Within r2SCAN, Ag6AlSn (P4/mmm) is found to have a free-carrier plasma frequency of 7.51 eV, an rms electron group velocity at E_F of 11.3 ×10⁵ m/s, a figure of merit ρ_0λ of 10.2 ×10⁻¹⁶ Ω m², a ħω_p,min of 7.35 eV, a highest plasma frequency ω_p in any direction of 7.59 eV and a resistivity × MFP along the best axis of 10.1 ×10⁻¹⁶ Ω m².
the I4/mcm Co₂B(101)/Pmmn CuTe(001) interface was studied in r2SCAN+rVV10, where its ideal work of separation (W_sep) equals 1.26 J/m^2, its minimum distance across the interface d_min equals 2.49 Å and its contact potential equals -0.16 eV.
Within r2SCAN, orthorhombic Y₃Ru (Pnma) is found to have a density ρ of 5.68 g/cm3, a ΔE vs. competing phases of -11 meV/atom, an energy of cohesion of 4.96 eV atom⁻¹ and an electronic density of states at the Fermi level N(E_F) of 0.66 per eV per atom.
Within r2SCAN, cubic NbGe (P2₁3) is found to have an E_form of -0.39 eV atom⁻¹.